DFT results

- SnPdTe3 in R-3m: r²SCAN+rVV10 ΔE vs. competing phases 9 meV/atom, cohesion energy 3.40 eV/atom
- BiIrO3 in Fd-3m: r²SCAN+rVV10 ΔE vs. competing phases 109 meV/atom, density of states at the Fermi level 0.46 per eV per atom